Computed values

With r²SCAN, we obtain for YTiSn in P4/nmm a net magnetic moment of 0.59 μB per formula unit. Calculations on Fe2P2O7 in C2/c with r²SCAN+U yield a magnetic moment of 0.00 μB per formula unit. Calculations on BaPb9W10O40 in I-4 with r²SCAN yield a magnetic moment of 0.00 μB/formula unit. With r²SCAN+U, we obtain for Na6Mn3Si2O10 in P1 a magnetic moment of 5.00 μB per formula unit. Calculations on bixbyite Gd2O3 with B3LYP yield a net moment of 0.00 μB/formula unit. Calculations on Heusler Co2TiSn with PBE0 yield a magnetic moment of 2.0 μB per formula unit. With r²SCAN, we obtain for two-layer pseudowollastonite (CaSiO3) a net magnetic moment per formula unit of 0.00 μB. Calculations on CuPtO4 in I4_1md with r²SCAN yield a magnetic moment of 1.00 μB per formula unit. Calculations on La2Ni4Ge3As in P4mm with r²SCAN yield a total magnetic moment of 0.00 μB per formula unit. With r²SCAN+rVV10, we obtain for Al4SnC4 in P63mc a net magnetic moment of 0.00 μB/formula unit. With r²SCAN+rVV10, we obtain for GeSi8C9 in P31m a total spin moment of 0.00 μB/formula unit. Calculations on Rb2CdSnS4 in C2/c with r²SCAN yield a magnetic moment per formula unit of 0.00 μB.